Y3ScGa12 (P4/mmm, no. 123)
functional: r²SCAN
mean Bader charge (Y): 1.47 e
mean Bader charge (Sc): 1.42 e
mean Bader charge (Ga): -0.49 e

RbGeNbS5 (P-1)
functional: r²SCAN+rVV10
mean Bader charge (Rb): 0.85 e
mean Bader charge (Ge): 1.41 e
mean Bader charge (Nb): 2.04 e
mean Bader charge (S): -0.86 e

Y2IrGa2 (C2/m, no. 12)
functional: r²SCAN
mean Bader charge (Y): 1.66 e
mean Bader charge (Ir): -1.84 e
mean Bader charge (Ga): -0.74 e

CaMnTi(PO4)3 (Cc, no. 9)
functional: r²SCAN+U
mean Bader charge (Ca): 1.69 e
mean Bader charge (Mn): 2.00 e
mean Bader charge (Ti): 2.50 e
mean Bader charge (P): 3.90 e
mean Bader charge (O): -1.49 e

Ba3CdPtO6 (R-3c)
functional: r²SCAN
mean Bader charge (Ba): 1.55 e
mean Bader charge (Cd): 1.18 e
mean Bader charge (Pt): 1.45 e
mean Bader charge (O): -1.21 e

TlBa7(BO3)6 (R-3, no. 148)
functional: r²SCAN
mean Bader charge (Tl): 1.65 e
mean Bader charge (Ba): 1.64 e
mean Bader charge (B): 2.39 e
mean Bader charge (O): -1.52 e

La2Pt3As (Fmmm, no. 69)
functional: r²SCAN
mean Bader charge (La): 1.73 e
mean Bader charge (Pt): -0.96 e
mean Bader charge (As): -0.57 e

NaTl2RhCl6 (Fm-3m, no. 225)
functional: r²SCAN+rVV10
mean Bader charge (Na): 0.88 e
mean Bader charge (Tl): 0.80 e
mean Bader charge (Rh): 1.05 e
mean Bader charge (Cl): -0.59 e

Y2Au3Ga2 (C2/m, no. 12)
functional: r²SCAN
mean Bader charge (Y): 1.71 e
mean Bader charge (Au): -1.03 e
mean Bader charge (Ga): -0.17 e

SrIn6Sn (Cmmm, no. 65)
functional: r²SCAN
mean Bader charge (Sr): 1.27 e
mean Bader charge (In): -0.14 e
mean Bader charge (Sn): -0.40 e

L12 NiPt3 (Pm-3m, no. 221)
functional: r²SCAN
mean Bader charge (Ni): 0.55 e
mean Bader charge (Pt): -0.18 e

TlHgUCl6 (P-31c, no. 163)
functional: r²SCAN+rVV10
mean Bader charge (Tl): 0.81 e
mean Bader charge (Hg): 0.13 e
mean Bader charge (U): 2.47 e
mean Bader charge (Cl): -0.57 e

LaZn2AsN (Cmcm, no. 63)
functional: r²SCAN
mean Bader charge (La): 1.76 e
mean Bader charge (Zn): 0.50 e
mean Bader charge (As): -1.09 e
mean Bader charge (N): -1.68 e

HfPt4Zn2Ga (P4/mmm, no. 123)
functional: r²SCAN
mean Bader charge (Hf): 1.91 e
mean Bader charge (Pt): -0.97 e
mean Bader charge (Zn): 0.56 e
mean Bader charge (Ga): 0.84 e

Nb12MoIn3 (Pmmm)
functional: r²SCAN
mean Bader charge (Nb): 0.29 e
mean Bader charge (Mo): -0.92 e
mean Bader charge (In): -0.85 e

C20H12O5W (P-1)
functional: r²SCAN+rVV10
mean Bader charge (W): 1.64 e
mean Bader charge (H): 0.07 e
mean Bader charge (C): 0.18 e
mean Bader charge (O): -1.20 e

YWFe6Co5 (Imm2, no. 44)
functional: r²SCAN
mean Bader charge (Y): 1.71 e
mean Bader charge (W): 0.22 e
mean Bader charge (Fe): -0.09 e
mean Bader charge (Co): -0.27 e

Sc4NiPd (F-43m, no. 216)
functional: r²SCAN
mean Bader charge (Sc): 1.24 e
mean Bader charge (Ni): -2.52 e
mean Bader charge (Pd): -1.97 e

TiMoRe (Cmcm, no. 63)
functional: r²SCAN
mean Bader charge (Ti): 1.35 e
mean Bader charge (Mo): -0.02 e
mean Bader charge (Re): -1.33 e

PuZrN2Te (P21/m)
functional: r²SCAN
mean Bader charge (Pu): 1.99 e
mean Bader charge (Zr): 2.25 e
mean Bader charge (N): -1.57 e
mean Bader charge (Te): -1.10 e

NbNiP (Pnma, no. 62)
functional: r²SCAN
mean Bader charge (Nb): 1.21 e
mean Bader charge (Ni): -0.11 e
mean Bader charge (P): -1.09 e

Rb2K4AuO (P1, no. 1)
functional: r²SCAN
mean Bader charge (Rb): 0.56 e
mean Bader charge (K): 0.42 e
mean Bader charge (Au): -1.26 e
mean Bader charge (O): -1.53 e

Sc6Co2Te (Immm, no. 71)
functional: r²SCAN
mean Bader charge (Sc): 1.11 e
mean Bader charge (Co): -2.40 e
mean Bader charge (Te): -1.86 e

Zr5TiZn3 (P63/mcm)
functional: r²SCAN
mean Bader charge (Zr): 0.81 e
mean Bader charge (Ti): 0.48 e
mean Bader charge (Zn): -1.50 e

BaMgNiF6 (P-31c)
functional: r²SCAN+U
mean Bader charge (Ba): 1.77 e
mean Bader charge (Mg): 1.79 e
mean Bader charge (Ni): 1.48 e
mean Bader charge (F): -0.84 e

TaNbC (Pnma, no. 62)
functional: r²SCAN
mean Bader charge (Ta): 0.91 e
mean Bader charge (Nb): 1.08 e
mean Bader charge (C): -1.99 e

TiNi7Sb2As2 (I4/mmm)
functional: r²SCAN
mean Bader charge (Ti): 1.47 e
mean Bader charge (Ni): -0.24 e
mean Bader charge (Sb): 0.26 e
mean Bader charge (As): -0.16 e

Zr6MoRu5 (Cmmm, no. 65)
functional: r²SCAN
mean Bader charge (Zr): 1.47 e
mean Bader charge (Mo): -1.00 e
mean Bader charge (Ru): -1.56 e

ScMgAu4 (C2/m, no. 12)
functional: r²SCAN
mean Bader charge (Sc): 1.71 e
mean Bader charge (Mg): 1.64 e
mean Bader charge (Au): -0.84 e

NiRh2S2 (Ibam, no. 72)
functional: r²SCAN
mean Bader charge (Ni): 0.36 e
mean Bader charge (Rh): 0.29 e
mean Bader charge (S): -0.47 e

La2Au3Zn (Fmmm, no. 69)
functional: r²SCAN
mean Bader charge (La): 1.61 e
mean Bader charge (Au): -1.06 e
mean Bader charge (Zn): -0.05 e

Ba2Ta2O7 (Imma, no. 74)
functional: r²SCAN
mean Bader charge (Ba): 1.60 e
mean Bader charge (Ta): 3.04 e
mean Bader charge (O): -1.32 e